Simulation summary

| Compound | Symmetry | Functional | Remark | Result |
|---|---|---|---|---|
| rhombohedral CrTm3O6 | R-3, #148 | Boltzmann equation in r2SCAN | without scattering by spins | highest-to-lowest directional ratio of lattice thermal conductivity κl at room temperature obtained by solving the BTE with r2SCAN force constants 1.21; lattice thermal conductivity along the least conductive direction at room temperature (BTE, r2SCAN) 12.61 W/(m·K); average κL at room temperature (BTE, r2SCAN) 14.35 W/(m·K) |
| orthorhombic InSm2Te | Cmcm, #63 | Boltzmann equation in r2SCAN | without scattering by electrons; metallic, and in good metals electrons carry most of the heat; the lattice part leaves out scattering by electrons, so may be too high | highest-to-lowest directional ratio of lattice thermal conductivity κl at room temperature obtained by solving the BTE with r2SCAN force constants 2.12; lattice thermal conductivity along the least conductive direction at room temperature (BTE, r2SCAN) 3.78 W/(m·K); orientationally averaged κ_lat at room temperature from r2SCAN 6.5 W/(m·K) |
| tetragonal InZn2AgPo4 | I-42m, #121 | Boltzmann equation in r2SCAN | without scattering by electrons | highest-to-lowest directional ratio of lattice thermal conductivity κl at room temperature obtained by solving the BTE with r2SCAN force constants 1.17; lattice thermal conductivity along the least conductive direction at room temperature (BTE, r2SCAN) 1.76 W/(m·K); average κL at room temperature (BTE, r2SCAN) 1.96 W/(m·K) |